| formula | space group | functional | calculated band gap with spin-orbit coupling [eV] |
|---|---|---|---|
| Ca2IrN2Rh | Pmmm | HSE | 0.00 |